delta2-MoN; PBE; total magnetic moment per formula unit: 0.00 Bohr magnetons
Al<sub>2</sub>PtIr<sub>2</sub>FeTi<sub>2</sub> (space group P-4m2); r2SCAN (remark: another spin order may be lower); magnetic moment: 0.92 μB per formula unit
NiCoIr2O6 (space group P1); r²SCAN+U; net magnetic moment: 0.00 μB per formula unit
PtCs<sub>2</sub>Cl<sub>5</sub> (space group P4/mmm); r2SCAN; magnetic moment: 0.00 μB/formula unit